Q: What does r²SCAN give for cubic MnRuPtZn [F-43m]?
A: The unscreened plasma energy of free electrons is 3.40 eV, the plasmonic quality −ε1/ε2 at 633 nm is 0.02, the sunlight absorbed by an opaque piece is 41 %, the daylight through a 10 nm film is 20 % and the mean interband ε2 from 800 to 2500 nm is 43.

Task: estimate the r²SCAN result for orthorhombic CaIrInSn [Amm2].
Answer: unscreened plasma energy of free electrons 4.25 eV, least unscreened plasma energy over polarisations 3.30 eV, lowest plasmon 13.19 eV, plasmonic quality −ε1/ε2 at 633 nm 0.00, sunlight absorbed by an opaque piece 45 % and daylight through a 10 nm film 33 %

Q: What does r²SCAN give for monoclinic AgSb [C2/m]?
A: The unscreened plasma energy of free electrons is 6.74 eV, the least unscreened plasma energy over polarisations is 4.84 eV, the lowest plasmon is 11.31 eV, the sunlight absorbed by an opaque piece is 39 %, the daylight through a 10 nm film is 31 % and the width of hyperbolic range is 0.20 eV.

Task: estimate the r²SCAN result for tetragonal HfTaV2Ge2 [P4mm].
Answer: unscreened plasma energy of free electrons 3.32 eV, least unscreened plasma energy over polarisations 2.67 eV, lowest plasmon 19.61 eV, sunlight absorbed by an opaque piece 43 %, daylight through a 10 nm film 21 % and width of hyperbolic range 0.00 eV

Q: What does r²SCAN give for monoclinic ordered BaGe0.5Si0.5 [P2_1/m]?
A: The unscreened plasma energy of free electrons is 1.71 eV, the least unscreened plasma energy over polarisations is 1.01 eV, the lowest plasmon is 10.40 eV, the sunlight absorbed by an opaque piece is 60 %, the daylight through a 10 nm film is 35 % and the width of hyperbolic range is 0.00 eV.

Task: estimate the r²SCAN result for hexagonal Zr3Rh2AuZn3 [P-62m].
Answer: unscreened plasma energy of free electrons 3.16 eV, least unscreened plasma energy over polarisations 2.72 eV, lowest plasmon 13.26 eV, sunlight absorbed by an opaque piece 41 %, daylight through a 10 nm film 17 % and width of hyperbolic range 0.00 eV

Task: estimate the r²SCAN result for hexagonal Y3CoAl3Si2 [P-62m].
Answer: unscreened plasma energy of free electrons 2.81 eV, least unscreened plasma energy over polarisations 2.61 eV, lowest plasmon 15.19 eV, sunlight absorbed by an opaque piece 50 %, daylight through a 10 nm film 20 % and width of hyperbolic range 0.00 eV

Task: estimate the r²SCAN result for cubic BaRuZn3 [Pm-3m].
Answer: unscreened plasma energy of free electrons 3.67 eV, lowest plasmon 11.96 eV, sunlight absorbed by an opaque piece 51 %, daylight through a 10 nm film 50 % and mean interband ε2 from 800 to 2500 nm 23

Q: What does r²SCAN give for tetragonal Y4Mg3Co [P4/mmm]?
A: The unscreened plasma energy of free electrons is 3.17 eV, the least unscreened plasma energy over polarisations is 2.39 eV, the lowest plasmon is 11.74 eV, the plasmonic quality −ε1/ε2 at 633 nm is 0.12, the sunlight absorbed by an opaque piece is 44 % and the daylight through a 10 nm film is 32 %.

Task: estimate the r²SCAN result for monoclinic Pd7Zn3 [C2/m].
Answer: unscreened plasma energy of free electrons 4.04 eV, least unscreened plasma energy over polarisations 3.47 eV, plasmonic quality −ε1/ε2 at 633 nm 0.39, sunlight absorbed by an opaque piece 36 %, daylight through a 10 nm film 23 % and width of hyperbolic range 0.00 eV

Task: estimate the r²SCAN result for FeH3 [Pm-3m].
Answer: unscreened plasma energy of free electrons 5.35 eV, lowest plasmon 22.41 eV, plasmonic quality −ε1/ε2 at 633 nm 0.22, sunlight absorbed by an opaque piece 45 %, daylight through a 10 nm film 41 % and mean interband ε2 from 800 to 2500 nm 23

Task: estimate the r²SCAN result for trigonal Ni4Cu3Ga2 [P-3m1].
Answer: unscreened plasma energy of free electrons 5.25 eV, least unscreened plasma energy over polarisations 3.62 eV, lowest plasmon 14.96 eV, plasmonic quality −ε1/ε2 at 633 nm 0.48, sunlight absorbed by an opaque piece 35 % and daylight through a 10 nm film 33 %

Task: estimate the r²SCAN result for tetragonal TiFe2Co5 [I4/mmm].
Answer: unscreened plasma energy of free electrons 4.23 eV, least unscreened plasma energy over polarisations 3.51 eV, lowest plasmon 15.26 eV, sunlight absorbed by an opaque piece 41 %, daylight through a 10 nm film 15 % and width of hyperbolic range 0.00 eV

Q: What does r²SCAN give for orthorhombic Ca3Ga4 [Immm]?
A: The unscreened plasma energy of free electrons is 3.53 eV, the least unscreened plasma energy over polarisations is 2.24 eV, the lowest plasmon is 12.52 eV, the plasmonic quality −ε1/ε2 at 633 nm is 0.04, the sunlight absorbed by an opaque piece is 48 % and the daylight through a 10 nm film is 29 %.

Task: estimate the r²SCAN result for tetragonal RuPt2 [I4/mmm].
Answer: unscreened plasma energy of free electrons 6.73 eV, least unscreened plasma energy over polarisations 5.32 eV, plasmonic quality −ε1/ε2 at 633 nm 0.88, sunlight absorbed by an opaque piece 21 %, daylight through a 10 nm film 12 % and width of hyperbolic range 0.00 eV

Task: estimate the r²SCAN result for tetragonal BaAu4Ge3 [P4/mmm].
Answer: unscreened plasma energy of free electrons 4.95 eV, least unscreened plasma energy over polarisations 4.09 eV, lowest plasmon 11.70 eV, plasmonic quality −ε1/ε2 at 633 nm 0.01, sunlight absorbed by an opaque piece 40 % and daylight through a 10 nm film 24 %